First-principles data

r2SCAN gives cubic PdAsS in #198 a volume of the conventional unit cell (Z = 4) of 215.3 Å³.
PBE+D3 predicts that rock-salt CsI has a volume of the conventional unit cell of 493.2 Å³ and a number of formula units Z of 4.
MACE-MPA-0 (machine-learned potential) predicts that tetragonal KCuGaBO4 in #82 has a volume of the conventional unit cell of 179.1 Å³ and a number of atoms in the cell of 16.
LDA gives trigonal Se (remark: doubtful: it relaxed to a cell whose proportions differ from the given one's by over 8%) a volume of the conventional unit cell of 68.52 Å³ and a number of atoms in the cell of 3.
PBE predicts that orthorhombic Ba3ZrSn2O9 in #65 has a volume of the conventional unit cell of 448.7 Å³ and a number of atoms in the cell of 30.
r2SCAN gives tetragonal Ta2CN in #123 a volume of the conventional unit cell (4 atoms) of 43.44 Å³.
PET-OMat-S (machine-learned potential) gives rhombohedral ordered RuGe0.25Si0.75 in #146 a volume of the conventional unit cell (hexagonal axes, 24 atoms) of 326.6 Å³.
r2SCAN gives hexagonal La3WO6(BO3) in #173 a volume of the conventional unit cell (28 atoms) of 380.0 Å³.
r2SCAN predicts that trigonal Ti2O in #150 has a volume of the conventional unit cell (Z = 6) of 218.2 Å³.
PBEsol gives HgInGa4Se8 in P-42m a volume of the conventional unit cell (14 atoms) of 361.9 Å³.
PBEsol predicts that half-Heusler TiNiSn has a volume of the conventional unit cell (Z = 4) of 202.1 Å³.
r2SCAN gives tetragonal Ni4Cu3Si in #139 a volume of the conventional unit cell of 172.6 Å³, a number of atoms in the cell of 16 and a volume per atom of 10.79 Å³.